Simulation summary

r²SCAN+rVV10 predicts that CrAlP (space group I4mm) has a magnetic moment per formula unit of 0.00 μB.
r²SCAN+rVV10 predicts that Ga2SbAs (space group I-42d) has a net moment of 0.00 μB/formula unit.